Ta2Rh2GaSb in I-42d
functional: r2SCAN meta-GGA
effective mass of electrons in the (001) plane: 0.27 m0
me*[001]: 0.77 m0

strontium ytterbium ruthenium oxide (Sr2YbRuO6) in P21/c
functional: r2SCAN meta-GGA
average Bader volume of Sr: 16.3 Å3
average Bader volume of Yb: 11.6 Å3
average Bader volume of Ru: 9.7 Å3
average Bader volume of O: 13.3 Å3

barium praseodymium scandium oxide (BaPr2Sc2O7) in P42/mnm, (001) surface plane, against: Si
functional: r2SCAN+rVV10
remark: from the mean of two faces 1.4 eV apart; 4f levels left out
surface ionization potential (semilocal DFT): 4.65 eV
surface EA (semi-local DFT): 0.53 eV

barium palladium zinc germanide (Ba2Pd4ZnGe3) in P-4m2
functional: r2SCAN meta-GGA
abs. cross section per particle volume (small sphere in water, 400–700 nm): 32 μm²/μm³
abs. cross section per particle volume (small sphere in water, 700–1350 nm): 6.0 μm²/μm³

indium bismuth selenide (InBi4Se7) in P-3m1
functional: HSE06 hybrid DFT
remark: doubtful: it includes the strain energy of another functional's geometry
formation enthalpy: -0.37 eV atom⁻¹

plutonium tantalum oxide (PuTaO6) in C2/m
functional: r2SCAN+U
magnetization M: 0.00 μB/atom

Y-Au-Ga compound YAu2Ga in R-3m
functional: r2SCAN meta-GGA
unscreened Drude plasma frequency ħω_p: 6.59 eV
minimum unscreened plasma energy over polarizations: 5.42 eV
position of the lowest plasmon resonance: 12.68 eV
Q_LSP (−ε′/ε″) at 633 nm: 1.5
solar absorptance of an opaque sample: 28 %
T_vis of a 10 nm film: 47 %

CuMg7O8 in P4/mmm, (100) surface, ending in Mg4O4 over CuMg3O4
functional: r2SCAN meta-GGA
work function: 3.62 eV

BaGeOF4 in Pbcm, point defect H_i
functional: HSE06 hybrid DFT
transition level (−/+) above Ev: 4.52 eV
transition level (−/+) below Ec: 1.76 eV

TiSi5C6 in P3m1
functional: r2SCAN+D3(BJ)
lowest optical phonon frequency at Γ (imaginary shown as negative): 92.92 cm⁻¹
average high-frequency dielectric constant: 8.400
zero-frequency electronic refractive index (directional average): 2.898

Y3Ga3Al2 in Cmcm
functional: r2SCAN meta-GGA
Y 4d partial density of states at the Fermi level per eV per Y atom: 0.84
Ga 4s partial density of states at the Fermi level per eV per Ga atom: 0.031
Ga 4p partial density of states at the Fermi level per eV per Ga atom: 0.24
Al 3p partial density of states at the Fermi level per eV per Al atom: 0.22

Bi6HfO8(PO4)2 in C2, point defect Va_O, 2b position, fractional coordinates 0, 0.76, 0.5, optimal growth conditions for forming the defect
functional: r2SCAN with HSE06 band edges
remark: further charges may be stable
formation energy with the Fermi level at midgap: 0.35 eV